orthorhombic Co1 Ge2 La3 in #62 | r2SCAN | electrons per atom (filled shells, La 5d): 2.1 | band centre from the Fermi level (filled shells, La 5d): -1.90 eV | electrons per atom (filled shells, La 4f): 0.2 | band centre from the Fermi level (filled shells, La 4f): -1.35 eV | electrons per atom (filled shells, Co 3d): 7.8 | band centre from the Fermi level (filled shells, Co 3d): -1.87 eV
trigonal La1 Se3 Y2 in #164 | r2SCAN+rVV10 | permittivity at 633 nm (ε1): -4.0 | permittivity at 633 nm (ε2): 2.9
tetragonal Ba3 Fe2 O7 in #139 | r2SCAN+U | nearest neighbours (Fe–O): 1.92 Å | nearest neighbours (Ba–O): 2.72 Å
monoclinic Ag3 Au7 in #12 | N12 | formation energy: -0.05 eV per atom